When YSc4AlN6 (space group P3m1) is calculated with TPSSh, the unit cell volume is 137.0 Å³, the number of atoms in the cell is 12 and the volume per atom is 11.42 Å³. When wurtzite InAs is calculated with PBE+D3(BJ), the conventional cell volume is 114.3 Å³ and the number of formula units Z is 2.